First-principles data

La₃Pd₈Zn (#160) by r2SCAN → volume of the conventional unit cell (hexagonal axes, 36 atoms) 697.0 Å³
HfV₂C₂ (#166) by r2SCAN → conventional cell volume (hexagonal axes) 173.7 Å³, number of atoms in the cell 15
Rh4Ga3Ge (R3) by MACE-MPA-0 (machine-learned potential) → unit cell volume (hexagonal axes) 347.7 Å³, number of formula units Z 3
La2Ru2RhGe (C2/m) by r2SCAN → cell volume V 226.9 Å³, number of formula units Z 2, volume per atom 18.91 Å³
GeO2 (C2221) by PBEsol → unit-cell volume (Z = 8) 392.7 Å³
MnPtBi (#131) by PBEsol → volume of the unit cell 129.4 Å³, number of formula units Z 2
Sr2AlNbO6 (Fm-3m) by r2SCAN → conventional cell volume 472.6 Å³, number of formula units Z 4, volume per atom 11.82 Å³
KAgMoS₄ (#82) by r2SCAN → unit cell volume (Z = 2) 372.3 Å³